formula & symmetry & system & functional & Sommerfeld coefficient [mJ/(mol K²)] & lab value \\
\hline
tetragonal Ba2IrRhAs2F2 & P-4m2, #115 & - & PBEsol+DMFT & 10.872 & - \\
Sc4CoZnGa2 & R-3m & - & PBEsol+DMFT & 15.584 & - \\
Hf3FeRh2 & P4/mmm & +2.4% biaxial strain in the (001) plane & PBEsol+DMFT & 20.988 & - \\
Ti3Zn2In & Cmmm & - & PBEsol+DMFT & 24.336 & - \\
(100)-oriented tetragonal BaNiGa3 surface & I4mm, #107 & d_slab = 4.4 Å & PBEsol+DMFT & 15.210 & - \\
TiIrP & P-62m & - & PBEsol+DMFT & 7.116 & - \\
tetragonal WMo8 & I4/mmm, #139 & - & PBEsol+DMFT & 13.905 & - \\
orthorhombic Al2Ru & Pmmm, #47 & - & PBEsol+DMFT & 1.581 & - \\
orthorhombic NiTiPt & Imma, #74 & under 4.5 GPa pressure & PBEsol+DMFT & 4.617 & - \\
A15 Nb3Ga & - & - & PBEsol+DMFT & 18.684 & Sommerfeld coefficient 46 mJ/(mol K²) (A15) \\
cubic Nb3AlC & Pm-3m, #221 & - & PBEsol+DMFT & 20.840 & - \\
tetragonal Cr2Ru3Sn & P4/mmm, #123 & with the lattice vectors of Cr2Ru3Al & PBEsol+DMFT & 44.070 & - \\